r²SCAN predicts that RhSi3P3 in P21 has a convex hull distance ΔE_hull of 26 meV per atom, a cohesive energy per atom of 4.70 eV atom⁻¹ and a mass density of 4.00 g/cm³.
r²SCAN+U predicts that InCrTaO6 in P42nm has a convex hull distance ΔE_hull of 90 meV per atom, a mass density of 7.25 g/cm³ and a DFT+SOC formation energy of -2.420 eV atom⁻¹.
r²SCAN predicts that RhPTe in Pca21 has a convex hull distance ΔE_hull of 23 meV per atom, a cohesive energy per atom of 4.29 eV atom⁻¹, a mass density of 7.74 g/cm³ and a DFT+SOC formation energy of -0.580 eV atom⁻¹.
r²SCAN gives Pb2FePaO8 in Cmmm a convex hull distance ΔE_hull of 81 meV per atom, a cohesive energy per atom of 5.17 eV atom⁻¹, a mass density of 8.46 g/cm³ and a DFT+SOC formation energy of -1.858 eV atom⁻¹.
r²SCAN+rVV10 predicts that InCrSe3 in P21/m has a convex hull distance ΔE_hull of 46 meV per atom, a cohesive energy per atom of 3.61 eV atom⁻¹ and a mass density of 5.79 g/cm³.
r²SCAN+U predicts that Zn2TaMoO6 in P21/m has a convex hull distance ΔE_hull of 84 meV per atom, a mass density of 7.65 g/cm³ and a DFT+SOC formation energy of -2.233 eV atom⁻¹.
r²SCAN+rVV10 predicts that RbAuBr3 in C2/m has a convex hull distance ΔE_hull of 0.0 meV per atom, a cohesive energy per atom of 2.78 eV atom⁻¹, a mass density of 5.35 g/cm³ and a DFT+SOC formation energy of -0.955 eV atom⁻¹.
r²SCAN+rVV10 predicts that TlNpBr4 in C2/c has a convex hull distance ΔE_hull of 95 meV per atom, a cohesive energy per atom of 3.74 eV atom⁻¹, a mass density of 5.84 g/cm³ and a DFT+SOC formation energy of -1.474 eV atom⁻¹.
r²SCAN+rVV10 gives CsScGeS3 in P21/m a convex hull distance ΔE_hull of 30 meV per atom, a cohesive energy per atom of 4.54 eV atom⁻¹ and a mass density of 3.58 g/cm³.
r²SCAN+rVV10 gives PtRu2(NH3)10Cl10 in C2/m a convex hull distance ΔE_hull of 46 meV per atom, a cohesive energy per atom of 3.45 eV atom⁻¹, a mass density of 2.67 g/cm³ and a DFT+SOC formation energy of -0.612 eV atom⁻¹.
r²SCAN gives In2TeO6 in Pnnm a convex hull distance ΔE_hull of 40 meV per atom, a cohesive energy per atom of 4.22 eV atom⁻¹, a mass density of 6.27 g/cm³ and a DFT+SOC formation energy of -1.531 eV atom⁻¹.
As measured, ErSI (hexagonal) has a density of 5.39 g/cm³ (X-ray density). r²SCAN+rVV10 predicts that ErSI in Pmmn (remark: 4f levels left out) has a convex hull distance ΔE_hull of 0.0 meV per atom, a mass density of 5.47 g/cm³ and a DFT+SOC formation energy of -2.059 eV atom⁻¹.
r²SCAN+rVV10 gives C16H14FeN2O4S in P-1 a convex hull distance ΔE_hull of 234 meV per atom, a cohesive energy per atom of 5.08 eV atom⁻¹ and a mass density of 1.66 g/cm³.
r²SCAN gives Ba2(O2)F2 in C2/m a convex hull distance ΔE_hull of 18 meV per atom, a cohesive energy per atom of 5.04 eV atom⁻¹ and a mass density of 5.29 g/cm³.
r²SCAN gives AgCrHfS4 in P2 a convex hull distance ΔE_hull of 24 meV per atom, a cohesive energy per atom of 4.68 eV atom⁻¹, a mass density of 5.39 g/cm³ and a DFT+SOC formation energy of -1.172 eV atom⁻¹.
r²SCAN predicts that FrCOF3 in P21/c has a convex hull distance ΔE_hull of 0.0 meV per atom, a mass density of 4.40 g/cm³ and a DFT+SOC formation energy of -2.120 eV atom⁻¹.